DFT results

* zinc silicon nitride in R3̄m, +1% uniaxial strain along [11-20], other dimensions held: DSH theoretical band gap 3.9 eV
* Ca₄Ga₃Ni in Pmm2: r2SCAN meta-GGA bulk modulus 39 GPa
* Ca3Au2Bi2 in Cmmm, (010) surface, ending in Ca over Au: r2SCAN+rVV10 work function 2.9 eV
* half-Heusler BiLaPd, CB electrons: HSE06 + spin-orbit coupling highest power factor over relaxation time (300 K) 22 ×10¹⁰ W/(m K² s), highest power factor over relaxation time (600 K) 52 ×10¹⁰ W/(m K² s), highest power factor over relaxation time (900 K) 84 ×10¹⁰ W/(m K² s)
* ordered CsCd₀.₅Zn₁.₅F₆ in R3̄m: r2SCAN meta-GGA theoretical band gap 0.0 eV
* TiTa4 in Fmmm: SevenNet-0 (machine-learned potential) volume 18 Å³/atom
* PdPt₃Sb₈ in R3̄: r2SCAN meta-GGA electrons per atom (filled shells, Sb 5p) 3.3, band centre from the Fermi level (filled shells, Sb 5p) -3.30 eV
* AlCa₃GaGe₂ in Imm2: r2SCAN meta-GGA formation energy -0.7 eV/atom
* ruthenium diboride in Pmmn, dilute O_B: r2SCAN meta-GGA (remark: with a chemical potential of -0.09 eV for the replaced atom) heat of solution from its element 0.71 eV
* Au₂Bi₂Sb in R3̄m: r2SCAN+rVV10 elastic constant (C11) 109 GPa, elastic constant (C12) 59.8 GPa, elastic constant (C13) 77.0 GPa, elastic constant (C33) 86.0 GPa, elastic constant (C44) 42.2 GPa, elastic constant (C14) -28.4 GPa
* AcH2Br in P-3m1: r2SCAN+rVV10 shifted to the HSE06 gap refractive index at long wavelengths 2.06, electronic permittivity 4.22, refractive index at 589 nm 2.12, birefringence at long wavelengths 0.059, birefringence at 589 nm 0.069, Abbe number 22
* AlMo₂N₅ in P3̄: r2SCAN meta-GGA density 4.26 g/cm³, energy above competing phases 55 meV/atom, cohesive energy 5.53 eV/atom